[DFT (r2SCAN)] spinel zinc gallate: volume of the unit cell = 579.6 Å³, number of formula units Z = 8, volume per atom = 10.35 Å³
[hybrid DFT (HSE06)] BiAlCl₆ (R3̄, #148): volume of the conventional unit cell (hexagonal axes) = 598.4 Å³, number of formula units Z = 3
[DFT (r2SCAN)] Sc₃Te₂Se₂ (C2/m, #12): unit cell volume = 356.6 Å³, number of formula units Z = 2
[HSEsol] Ni10AlGaAs2 (I4/mmm): unit-cell volume = 321.3 Å³, number of formula units Z = 2
[r²SCAN+rVV10] TaI₂Br₃ (Pmmn, #59): conventional cell volume (Z = 2) = 480.4 Å³
[DFT (r2SCAN)] MgHfPt (P4/nmm, #129): cell volume V (Z = 2) = 113.0 Å³
[DFT (PBE)] ordered GaP₀.₅As₀.₅ (P3m1, #156): volume of the conventional unit cell = 88.94 Å³, number of atoms in the cell = 4
[DFT (r2SCAN)] yttrium oxytungstate (I4̄2m, #121): conventional cell volume = 256.9 Å³, number of atoms in the cell = 18